We ran DD-RSH-CAM on a missing oxygen atom in Ba3Ga2O6 (space group I4/mmm, No. 139) (at (x, y, z) = (0, 0.5, 0.09), Wyckoff 8g) (remark: further charges may be stable; The perfect crystal gains by a distortion that a defect or a carrier set off in another calculation, so it is probably unstable at 0 K, and these numbers are for the undistorted form) and found that its transition level ε(2+/+) measured from the VBM is 3.62 eV, its transition level ε(2+/+) measured down from the CBM is 0.07 eV, its transition level ε(+/0) measured from the VBM is 3.67 eV and its transition level ε(+/0) measured down from the CBM is 0.02 eV.
When a missing tungsten atom complexed with a hydrogen interstitial defect in 2H-WS2 (space group P63/mmc, No. 194) is calculated with r2SCAN, the transition level ε(0/-) measured from the VBM is 0.16 eV and the transition level ε(-/2-) measured from the VBM is 0.68 eV.
We ran r2SCAN+rVV10 with HSE06 band edges on interstitial Te in MgCd4Te5 (space group I-4m2) and found that its transition level ε(2+/+) measured from the VBM is 0.07 eV, its transition level ε(2+/+) measured down from the CBM is 1.79 eV, its transition level ε(+/0) measured from the VBM is 0.45 eV and its transition level ε(+/0) measured down from the CBM is 1.41 eV.
When Mg on Al's site in Sr3Al2As4 (space group C2/c) is calculated with r2SCAN+rVV10 with HSE06 band edges (remark: further charges may be stable), the transition level ε(0/-) measured from the VBM is 0.02 eV and the transition level ε(0/-) measured down from the CBM is 1.76 eV.
We ran r2SCAN with HSE06 band edges on interstitial N in Sr2VN3 (space group C2/c) (remark: further charges may be stable) and found that its transition level ε(3+/+) measured from the VBM is 0.18 eV, its transition level ε(3+/+) measured down from the CBM is 2.35 eV, its transition level ε(+/0) measured from the VBM is 0.91 eV, its transition level ε(+/0) measured down from the CBM is 1.63 eV, its transition level ε(0/-) measured from the VBM is 1.97 eV and its transition level ε(0/-) measured down from the CBM is 0.57 eV.
When O vacancy in C7H7NO6Sr (space group P-1) (site 2i at 0.35 0.85 0.47) is calculated with r2SCAN+rVV10 with HSE06 band edges, the transition level ε(2+/0) measured from the VBM is 2.10 eV and the transition level ε(2+/0) measured down from the CBM is 2.67 eV.
When carbon at the antimony position in arsenopyrite-type RhSb2 (Wyckoff 4e, x = 0.16, y = 0.14, z = 0.83) is calculated with HSE06, the transition level ε(+/0) measured from the VBM is 0.12 eV and the transition level ε(+/0) measured down from the CBM is 0.00 eV.
We ran r2SCAN+rVV10 with HSE06 band edges on fluorine at the tellurium position in Ag2Al2Te3S (space group C2, No. 5) (2a position with (x, y, z) = (0, 0.7, 0)) and found that its transition level ε(+/-) measured from the VBM is 1.17 eV and its transition level ε(+/-) measured down from the CBM is 0.98 eV.
When oxygen at the nitrogen position in Cs(NH3)NH2 (space group Pnma, No. 62) (Wyckoff 4c, x = 0.49, y = 0.25, z = 0.74) is calculated with r2SCAN with HSE06 band edges, the transition level ε(+/-) measured from the VBM is 3.20 eV and the transition level ε(+/-) measured down from the CBM is 0.72 eV.
When interstitial O in Mg3(BO3)2 (space group Pnnm) is calculated with DD-RSH-CAM (remark: further charges may be stable), the transition level ε(+/0) measured from the VBM is 2.45 eV, the transition level ε(+/0) measured down from the CBM is 7.25 eV, the transition level ε(0/2-) measured from the VBM is 5.08 eV and the transition level ε(0/2-) measured down from the CBM is 4.62 eV.
We ran r2SCAN with HSE06 band edges on a barium-on-platinum antisite defect in Ba2PtZrO6 (space group Fm-3m, No. 225) (remark: further charges may be stable) and found that its transition level ε(-/2-) measured from the VBM is 0.96 eV and its transition level ε(-/2-) measured down from the CBM is 2.35 eV.
We ran DD-RSH-CAM on tungsten at the lithium position in ferroelectric LiTaO3 (space group R3c, No. 161) and found that its transition level ε(5+/4+) measured from the VBM is 3.63 eV, its transition level ε(5+/4+) measured down from the CBM is 3.06 eV, its transition level ε(4+/3+) measured from the VBM is 3.81 eV, its transition level ε(4+/3+) measured down from the CBM is 2.87 eV, its transition level ε(3+/2+) measured from the VBM is 4.29 eV and its transition level ε(3+/2+) measured down from the CBM is 2.39 eV.